Crystal & Space group & Functional & Result \\
\hline
hexagonal MnPd$_3$ & P6$_3$/mmc & r2SCAN & unit cell volume (8 atoms) 119.4 Å³ \\
AlN & F-43m & r2SCAN & unit cell volume 83.28 Å³; number of formula units Z 4 \\
trigonal SrAg$_2$S$_2$ & P$\bar{3}$m1 & PET-OMAD-S (machine-learned potential) & unit cell volume (5 atoms) 106.3 Å³; volume per atom 21.25 Å³ \\
W2RuIrO8 & Cmm2 & PW91 & unit cell volume (Z = 2) 269.2 Å³ \\
trigonal Sc$_2$Ge$_2$Se$_5$ & P$\bar{3}$m1 & LDA & unit cell volume 199.5 Å³; number of formula units Z 1; volume per atom 22.16 Å³ \\
NiCuAl & P3m1 & r2SCAN & unit cell volume 72.13 Å³; number of formula units Z 2 \\
Cd3Mg2Te5 & R3m & r2SCAN & unit cell volume (hexagonal axes) 1039 Å³; number of formula units Z 3 \\
NaAgHgSiSeTe3 & P1 & PBEsol+D3 & unit cell volume 222.5 Å³; number of atoms in the cell 8 \\